Within vdW-DF3-opt1, monoclinic HfCs2Cl4Br2 [C2/m] ((100) in-plane biaxial strain of +3%) is found to have a theoretical smallest direct gap of 3.622 eV.

I-4 ZnAl2Se4(100) on Fm-3m LaN(100) was studied in r²SCAN+rVV10, where its work of separation equals 0.38 J/m², its shortest distance across equals 3.31 Å and its interface dipole equals 1.60 eV.

Au3Cr on amorphous HfO2 was studied in r²SCAN with HSE06 band edges (remark: a learned potential made the glass; doubtful), where its hole barrier equals 3.48 eV.

trigonal Al2Ag [P-3m1] was studied in DFT-r2SCAN, where its plasma frequency equals 7.97 eV, its rms Fermi velocity equals 12.7 ×10⁵ m/s, its resistivity times mean free path equals 10.3 ×10⁻¹⁶ Ω m², its lowest plasma frequency equals 6.76 eV, its highest plasma frequency equals 8.52 eV and its resistivity times mean free path along best axis equals 9.43 ×10⁻¹⁶ Ω m².